First-principles data

Q: What does r²SCAN+U give for Li2 Mn1 Ni1 O8 P2 in P21/m, monoclinic?
A: The d_NN(P–O) is 1.52 Å, the d_NN(Ni–O) is 2.03 Å, the d_NN(Li–O) is 2.08 Å and the d_NN(Mn–O) is 2.12 Å.

Task: estimate the r2SCAN result for Zr2TaB6 in P6/mmm.
Answer: density 8.02 g cm⁻³, energy relative to competing phases 9 meV per atom, cohesive energy per atom 7.22 eV atom⁻¹ and total DOS at the Fermi energy 0.19 per eV per atom

Q: What does r2SCAN give for LaMg3Sn2 in C2/m?
A: The principal EFG component V_zz at the La site is 4.23 ×10²¹ V/m², the La-site field-gradient asymmetry parameter is 0.04, the absolute value of eQV_zz/h at the lanthanum nucleus is 21.1 MHz and the highest zero-field quadrupole resonance frequency of the La nuclei is 4.52 MHz.

Q: What does HSE06 + spin-orbit coupling give for n-type conduction in silver cadmium tin sulfide Ag2CdSnS4 in Pm, monoclinic?
A: The thermopower at 300 K for a doping level of 1e+18 cm⁻³ is -254 uV/K, the thermopower at 300 K for a doping level of 1e+19 cm⁻³ is -100 uV/K and the thermopower at 300 K for a doping level of 1e+20 cm⁻³ is -33 uV/K.

Task: estimate the r²SCAN+rVV10 result for a random alloy of InP0.378Sb0.622 in F-43m.
Answer: mean nearest-neighbour In–P distance 2.59 Å and mean nearest-neighbour In–Sb distance 2.80 Å

Task: estimate the HSE06+D3 result for chalcopyrite Ga0.5Al0.5N.
Answer: calculated smallest direct gap 4.43 eV, density 4.87 g cm⁻³ and energy relative to competing phases 17 meV per atom

Q: What does r²SCAN, without spin-orbit coupling give for the thallium strontium fluoride Tl2SrF4 in I4/mmm, tetragonal?
A: The CBM effective mass is 0.74 m_0.

Q: What does r2SCAN give for LaCoAl intermetallic in P21/c, monoclinic?
A: The orbital-resolved DOS at E_F for La 5d (eV⁻¹ per La atom) is 0.41, the orbital-resolved DOS at E_F for La 4f (eV⁻¹ per La atom) is 0.079, the orbital-resolved DOS at E_F for Co 3d (eV⁻¹ per Co atom) is 0.58 and the orbital-resolved DOS at E_F for Al 3p (eV⁻¹ per Al atom) is 0.52.